Calculated properties

When chromium niobate (space group C2/m) (at 300 kelvin) is calculated with r2SCAN+U, the median heat-carrier MFP is 87 nm, the median group velocity vg of the heat carriers is 3.7 km s⁻¹ and the thermal-conductivity-weighted median phonon lifetime is 18 ps. When GaMnCe3S7 (space group P6_3) (at 300 kelvin) is calculated with r2SCAN meta-GGA, the median heat-carrier MFP is 48 nm, the median group velocity vg of the heat carriers is 2.4 km s⁻¹ and the thermal-conductivity-weighted median phonon lifetime is 15 ps. When PdSi4P4 (space group P1) (at 300 K) is calculated with r2SCAN meta-GGA, the median heat-carrier MFP is 140 nm, the median group velocity vg of the heat carriers is 3.8 km s⁻¹ and the thermal-conductivity-weighted median phonon lifetime is 32 ps. We ran r2SCAN meta-GGA on dicalcium aluminate (space group Fmmm) (at 600 kelvin) and found that its median heat-carrier MFP is 7.9 nm, its median group velocity vg of the heat carriers is 4.3 km s⁻¹ and its thermal-conductivity-weighted median phonon lifetime is 1.6 ps. We ran r2SCAN meta-GGA on Y4Ga2O9 (space group P21/c) (at 300 K) and found that its median heat-carrier MFP is 44 nm, its median group velocity vg of the heat carriers is 3.3 km s⁻¹ and its thermal-conductivity-weighted median phonon lifetime is 13 ps. When Rb2SeCl6 (space group Fm-3m) (at 300 kelvin) is calculated with r2SCAN+rVV10, the median heat-carrier MFP is 4.1 nm, the median group velocity vg of the heat carriers is 1.8 km s⁻¹ and the thermal-conductivity-weighted median phonon lifetime is 2.4 ps. We ran r2SCAN meta-GGA on aragonite-type europium(II) carbonate (at 300 kelvin) and found that its median heat-carrier MFP is 18 nm, its median group velocity vg of the heat carriers is 2.3 km s⁻¹ and its thermal-conductivity-weighted median phonon lifetime is 7.1 ps. We ran r2SCAN meta-GGA on Mg2Na3P5O16 (space group P2/c) (at 300 kelvin) and found that its median heat-carrier MFP is 9.8 nm, its median group velocity vg of the heat carriers is 2.6 km s⁻¹ and its thermal-conductivity-weighted median phonon lifetime is 3.4 ps. We ran r2SCAN+rVV10 on TaCu3Te2Se2 (space group Cmm2) (at 600 kelvin) and found that its median heat-carrier MFP is 42 nm, its median group velocity vg of the heat carriers is 1.8 km s⁻¹ and its thermal-conductivity-weighted median phonon lifetime is 23 ps. When Cr4CuAgSe8 (space group F-43m) (at 600 kelvin) is calculated with r2SCAN meta-GGA, the median heat-carrier MFP is 37 nm, the median group velocity vg of the heat carriers is 1.9 km s⁻¹ and the thermal-conductivity-weighted median phonon lifetime is 15 ps. When CeKSe4 (space group P4/nbm) (at 300 kelvin) is calculated with r2SCAN+rVV10, the median heat-carrier MFP is 17 nm, the median group velocity vg of the heat carriers is 2.0 km s⁻¹ and the thermal-conductivity-weighted median phonon lifetime is 8.0 ps. When NiAl3 (space group Pnma) (at 300 K) is calculated with r2SCAN meta-GGA, the median heat-carrier MFP is 28 nm, the median group velocity vg of the heat carriers is 3.9 km s⁻¹ and the thermal-conductivity-weighted median phonon lifetime is 7.0 ps. We ran r2SCAN+rVV10 on Sr4OBr6 (space group P6_3mc) (at 600 kelvin) and found that its median heat-carrier MFP is 7.5 nm, its median group velocity vg of the heat carriers is 1.7 km s⁻¹ and its thermal-conductivity-weighted median phonon lifetime is 3.7 ps. We ran r2SCAN meta-GGA on half-Heusler TiRhSb (space group F-43m) (at 600 K) and found that its median heat-carrier MFP is 49 nm, its median group velocity vg of the heat carriers is 2.7 km s⁻¹ and its thermal-conductivity-weighted median phonon lifetime is 14 ps. We ran r2SCAN+rVV10 on chalcopyrite lithium aluminum telluride (at 300 kelvin) and found that its median heat-carrier MFP is 79 nm, its median group velocity vg of the heat carriers is 1.6 km s⁻¹ and its thermal-conductivity-weighted median phonon lifetime is 46 ps. We ran r2SCAN+U on Rh2O3(II)-type Fe2O3 (space group Pbcn) (at 600 K) and found that its median heat-carrier MFP is 15 nm, its median group velocity vg of the heat carriers is 3.9 km s⁻¹ and its thermal-conductivity-weighted median phonon lifetime is 3.5 ps. We ran r2SCAN meta-GGA on AlGaO3 (space group R32) (at 600 kelvin) and found that its median heat-carrier MFP is 23 nm, its median group velocity vg of the heat carriers is 4.6 km s⁻¹ and its thermal-conductivity-weighted median phonon lifetime is 4.3 ps. We ran r2SCAN meta-GGA on GdLi3P2 (space group P-3m1) (at 300 kelvin) and found that its median heat-carrier MFP is 37 nm, its median group velocity vg of the heat carriers is 3.0 km s⁻¹ and its thermal-conductivity-weighted median phonon lifetime is 11 ps. When ScNaS2 (space group R-3m) (at 300 kelvin) is calculated with r2SCAN meta-GGA, the median heat-carrier MFP is 13 nm, the median group velocity vg of the heat carriers is 2.9 km s⁻¹ and the thermal-conductivity-weighted median phonon lifetime is 4.6 ps. We ran r2SCAN+U on V3O2F5 (space group Immm) (at 300 kelvin) and found that its median heat-carrier MFP is 100 nm, its median group velocity vg of the heat carriers is 3.1 km s⁻¹ and its thermal-conductivity-weighted median phonon lifetime is 27 ps. We ran r2SCAN+U on Co2Te3O8 (space group C2/c) (at 600 kelvin) and found that its median heat-carrier MFP is 10 nm, its median group velocity vg of the heat carriers is 2.1 km s⁻¹ and its thermal-conductivity-weighted median phonon lifetime is 4.3 ps. When Mg2NbN3 (space group C2/c) (at 300 K) is calculated with r2SCAN meta-GGA, the median heat-carrier MFP is 110 nm, the median group velocity vg of the heat carriers is 4.3 km s⁻¹ and the thermal-conductivity-weighted median phonon lifetime is 24 ps. When Mn4Be3Ge3O12S (space group P-43n) (at 600 kelvin) is calculated with r2SCAN+U, the median heat-carrier MFP is 64 nm, the median group velocity vg of the heat carriers is 3.1 km s⁻¹ and the thermal-conductivity-weighted median phonon lifetime is 15 ps. We ran r2SCAN+rVV10 on AlSr3As3 (space group Cmce) (at 300 kelvin) and found that its median heat-carrier MFP is 32 nm, its median group velocity vg of the heat carriers is 2.2 km s⁻¹ and its thermal-conductivity-weighted median phonon lifetime is 12 ps.